Computed values

Task: estimate the LDA result for SrZn3 (Pmmn).
Answer: mean density of states in a window of roughly ±0.2 eV centred on EF 0.443 states/eV per atom

Q: What does rVV10 give for PtZrVTe6 (Cm)?
A: The mean density of states in a window of roughly ±0.2 eV centred on EF is 0.518 states/eV per atom, the spin polarization P close to the Fermi level is 50.38 % and the maximum local spin moment is 1.526 μ_B.